AgCoRhF6 [#149], calculated at 600 K by r2SCAN+U → 50% quantile of the κL-weighted phonon frequency distribution 47 cm-1, 90% quantile of the κL-weighted phonon frequency distribution 181 cm-1
Bi17In6AsO36 [#1], (-111)-oriented surface by r2SCAN → surface energy σ 0.45 J/m^2